## Li₂GaAlO₄ (space group #20)
SevenNet-0+D3(BJ) (machine-learned potential) results
unit cell volume: 348.9 Å³
number of formula units Z: 4

## Ba₃Sr₃Pb₂SO (space group #121)
SevenNet-0 (machine-learned potential) results
unit cell volume (40 atoms): 1382 Å³
volume per atom: 34.54 Å³

## TiNiGe (space group #129)
MACE-MPA-0 (machine-learned potential) results
unit cell volume: 84.97 Å³
number of formula units Z: 2

## LuTaO4 (space group I-4m2)
PBE results
unit cell volume: 173.0 Å³
number of atoms in the cell: 12
volume per atom: 14.42 Å³

## Mg₂ScBiO₆ (space group #146)
r2SCAN results
unit cell volume (hexagonal axes, 30 atoms): 346.1 Å³

## AgInTe₂ (space group #160)
r2SCAN results
unit cell volume (hexagonal axes): 412.7 Å³
number of formula units Z: 3
volume per atom: 34.39 Å³

## CdCrF₆ (space group #148)
r2SCAN results
unit cell volume (hexagonal axes): 319.4 Å³
number of formula units Z: 3
volume per atom: 13.31 Å³

## SnSiS4 (space group I-4)
PBEsol results
unit cell volume (12 atoms): 294.6 Å³
volume per atom: 24.55 Å³

## chalcopyrite ZnSnAs₂
rev-vdW-DF2 results
unit cell volume: 423.6 Å³
number of formula units Z: 4
volume per atom: 26.47 Å³

## Hf₉Cr₄Co (space group #194)
PBE results
unit cell volume (Z = 2): 508.8 Å³

## Si (space group #12)
r2SCAN results
unit cell volume: 336.2 Å³
number of atoms in the cell: 16

## Hf₂ZrNi₂ (space group #127)
r2SCAN results
unit cell volume (Z = 2): 173.4 Å³

## Cs₂K₃NaO₂Te (space group #115)
PBEsol results
unit cell volume: 312.8 Å³
number of atoms in the cell: 9
volume per atom: 34.75 Å³

## Cs₃Sn₂Br₉ (space group #186)
r²SCAN+rVV10 results
unit cell volume: 1019 Å³
number of atoms in the cell: 28

## α-BeCl₂
PBE results
unit cell volume: 357.2 Å³
number of atoms in the cell: 12

## CaAgIn₅ (space group #123)
r2SCAN results
unit cell volume: 175.5 Å³
number of atoms in the cell: 7

## EuAgBi (space group #186)
vdW-DF-cx+U results
unit cell volume (6 atoms): 163.7 Å³

## CsAlO2 (space group Fd-3m)
CHGNet 0.3.0 (machine-learned potential) results
unit cell volume (32 atoms): 552.4 Å³

## RbCuHfSe₃ (space group #11)
r2SCAN results
unit cell volume (Z = 2): 314.8 Å³

## CaPtO₃ (space group #11)
r2SCAN results
unit cell volume: 345.6 Å³
number of atoms in the cell: 30

## EuZn2GaSi (space group I4mm)
PBEsol results
unit cell volume (Z = 2): 178.9 Å³

## Zr₆AlGaP (space group #174)
r2SCAN results
unit cell volume: 182.2 Å³
number of atoms in the cell: 9
volume per atom: 20.24 Å³

## 14H-SiC (space group P3m1)
PBE results
unit cell volume: 297.6 Å³
number of formula units Z: 14
volume per atom: 10.63 Å³

## Fe2Ni9Ge (space group P4/mmm)
MACE-MPA-0 (machine-learned potential) results
unit cell volume (Z = 1): 135.0 Å³
volume per atom: 11.25 Å³

## alpha-nitrogen (N)
vdW-DF3-opt1 results
unit cell volume: 156.8 Å³
number of atoms in the cell: 8

## KLi(NO₃)₂ (space group #81)
r2SCAN results
unit cell volume: 144.4 Å³
number of formula units Z: 1
volume per atom: 14.44 Å³

## Tl₂Ni₂O₃F₂ (space group #12)
PBE+U results
unit cell volume: 527.8 Å³
number of formula units Z: 4

## CsLiCdS₂ (space group #119)
r²SCAN+rVV10 results
unit cell volume (10 atoms): 252.2 Å³
volume per atom: 25.22 Å³

## Na₃CrF₅ (space group #8)
r²SCAN+U results
unit cell volume: 237.2 Å³
number of atoms in the cell: 18

## CuHg2BSe4 (space group I-4)
PBEsol results
unit cell volume (16 atoms): 350.6 Å³

## sulvanite-type Cu₃VTe₄
PET-OMAD-S+D3(BJ) (machine-learned potential) results
unit cell volume: 181.6 Å³
number of atoms in the cell: 8

## Zr₃PtRh₂Zn₃ (space group #189)
LDA results
unit cell volume: 145.3 Å³
number of formula units Z: 1